First-principles data

| Formula | Space group | Method | Result |
|---|---|---|---|
| CaAgAuSiS4 | C2 | DFT (r2SCAN) | volume 22.4 Å³/atom |
| rhombohedral Zn4TlP3 | R-3m | DFT (r2SCAN) | interband ε2 (3 eV) 22; interband ε2 (5 eV) 13 |